{"compound": "NaPb2BrF4", "space_group": "No. 123", "method": "r²SCAN", "total spin moment [μB per formula unit]": 0.00}
{"compound": "TaRuPt4", "space_group": "No. 216", "method": "GGA-PBEsol", "remark": "doubtful; another spin order may be lower", "total spin moment [μB per formula unit]": 1.14}
{"compound": "Mn2GaAlGe2", "space_group": "No. 99", "method": "LDA (VWN)", "remark": "another spin order may be lower", "total spin moment [μB per formula unit]": 3.32}
{"compound": "ScNbO4", "space_group": "No. 82", "method": "r²SCAN", "total spin moment [μB per formula unit]": 0.00}
{"compound": "BaMgSnBi", "space_group": "No. 139", "method": "r²SCAN+rVV10", "total spin moment [μB per formula unit]": 0.00}
{"compound": "Zr3MnNi8", "space_group": "No. 160", "method": "r²SCAN", "total spin moment [μB per formula unit]": 5.08}
{"compound": "MnCo2Zn", "space_group": "No. 225", "method": "r²SCAN", "total spin moment [μB per formula unit]": 0.00}
{"compound": "Hf2TaMn3", "space_group": "No. 164", "method": "r²SCAN", "total spin moment [μB per formula unit]": 1.39}
{"compound": "La2CoFeO6", "space_group": "No. 123", "method": "optB88-vdW", "remark": "another spin order may be lower", "total spin moment [μB per formula unit]": 4.52}
{"compound": "C12H12Br2Cl2CuN2", "space_group": "No. 2", "method": "r²SCAN+D3(BJ)", "total spin moment [μB per formula unit]": 1.00}
{"compound": "Ti3MoMn2", "space_group": "No. 123", "method": "r²SCAN", "total spin moment [μB per formula unit]": 0.00}
{"compound": "In2SnSe", "space_group": "No. 122", "method": "r²SCAN+rVV10", "total spin moment [μB per formula unit]": 0.00}
{"compound": "CrBe3", "space_group": "No. 221", "method": "r²SCAN", "total spin moment [μB per formula unit]": 0.00}
{"compound": "V5S4", "space_group": "No. 87", "method": "r²SCAN", "total spin moment [μB per formula unit]": 0.00}
{"compound": "Ti2TaSi", "space_group": "No. 82", "method": "r²SCAN", "total spin moment [μB per formula unit]": 0.00}
{"compound": "Ni3Pd2Cl10", "space_group": "C2/m", "method": "r²SCAN+U", "total spin moment [μB per formula unit]": 0.00}
{"compound": "VTa5Pt2", "space_group": "No. 115", "method": "GGA-PBEsol", "total spin moment [μB per formula unit]": 0.49}
{"compound": "NaTlCl3", "space_group": "No. 146", "method": "r²SCAN+rVV10", "total spin moment [μB per formula unit]": 0.00}
{"compound": "Zr2Ni2Pd", "space_group": "No. 127", "method": "r²SCAN", "total spin moment [μB per formula unit]": 0.00}
{"compound": "Sc10RuZn3", "space_group": "No. 194", "method": "r²SCAN", "total spin moment [μB per formula unit]": 1.62}
{"compound": "Re3B", "space_group": "Cmcm", "method": "GGA-PBE", "total spin moment [μB per formula unit]": 0.00}
{"compound": "Ti18Fe5Sn4", "space_group": "No. 6", "method": "GGA-PBE", "total spin moment [μB per formula unit]": 0.00}
{"compound": "Ba2Gd2Cu2Ti2O11", "space_group": "No. 26", "method": "r²SCAN+U", "remark": "the magnetic order is undecided", "total spin moment [μB per formula unit]": 0.00}
{"compound": "Ba2TiTaO6", "space_group": "No. 123", "method": "LAK", "remark": "other calculations of this phase find no net moment", "total spin moment [μB per formula unit]": 0.72}
{"compound": "Na3ReO4(O2)", "space_group": "No. 140", "method": "r²SCAN", "total spin moment [μB per formula unit]": 0.00}
{"compound": "MnHfSb2", "space_group": "P-3m1", "method": "LAK", "total spin moment [μB per formula unit]": 4.28}
{"compound": "TaNi7", "space_group": "No. 12", "method": "WC", "remark": "another spin order may be lower", "total spin moment [μB per formula unit]": 0.69}
{"compound": "Cu2GaAlSe4", "space_group": "No. 82", "method": "r²SCAN+rVV10", "total spin moment [μB per formula unit]": 0.00}
{"compound": "Ni5Pt2Cu2", "space_group": "C2/m", "method": "r²SCAN", "total spin moment [μB per formula unit]": 4.28}
{"compound": "zincblende MgSe", "method": "r²SCAN", "total spin moment [μB per formula unit]": 0.00}
{"compound": "NaMoGa2F6", "space_group": "No. 225", "method": "PBEsol+SOC", "remark": "another spin order may be lower", "total spin moment [μB per formula unit]": 3.00}
{"compound": "FeOCl-type TiNI", "method": "r²SCAN+D3", "total spin moment [μB per formula unit]": 0.00}